Simulation summary

r²SCAN gives the Ba_Pd + Pd_Ba antisite pair in hexagonal Pd5Ba (space group P6/mmm, #191) (charge: 0) an energy to exchange two nearby atoms of 3.29 eV. r²SCAN+rVV10 predicts that triclinic CuRe2N4H12O8 (space group P-1, #2) has a mean electron effective mass of 5.10 m_e.